Calculated properties

LaIr₅ (space group P6/mmm)
functional: r²SCAN
NN Ir–Ir separation: 2.65 angstrom
shortest La–Ir bond length: 3.09 angstrom

BaPt₅Si₃ (space group Cmcm)
functional: r²SCAN
shortest Pt–Si bond length: 2.31 angstrom
shortest Ba–Si bond length: 3.43 angstrom

Cs₂Pu₃O₆ (space group C2/m)
functional: r²SCAN
shortest Pu–O bond length: 2.29 angstrom
shortest Cs–O bond length: 3.14 angstrom

iodyl disulfate (space group P2₁/c)
functional: r2SCAN+rVV10
shortest S–O bond length: 1.43 angstrom
shortest I–O bond length: 1.75 angstrom

La₁₅FeGe₉ (space group P6₃mc)
functional: r²SCAN
shortest La–Fe bond length: 2.33 angstrom
shortest La–Ge bond length: 3.09 angstrom

HfZr₂Ni₃PdAs₄ (space group Pm)
functional: r²SCAN
shortest Ni–As bond length: 2.35 angstrom
shortest Pd–As bond length: 2.52 angstrom
shortest Zr–As bond length: 2.62 angstrom
shortest Hf–As bond length: 2.73 angstrom

HgCdS2 (space group R-3m)
functional: r2SCAN+rVV10
shortest Hg–S bond length: 2.31 angstrom
shortest Cd–S bond length: 2.69 angstrom

MgCuAl (space group Imma)
functional: r²SCAN
shortest Cu–Al bond length: 2.53 angstrom
shortest Mg–Cu bond length: 2.88 angstrom